According to r2SCAN meta-GGA, SrAl2As2O7 in R32 (at 600 K) has a 3rd-order/2nd-order force ratio in percent for thermal displacements with classical statistics of 21, a percentage contribution of four-phonon processes to the scattering of heat-carrying phonons of 20 and a Wigner coherence term as a percentage of total κL of 18.